Simulation summary

- Nb2MnCo3 [P63/mmc]: r2SCAN density 8.75 g/cm³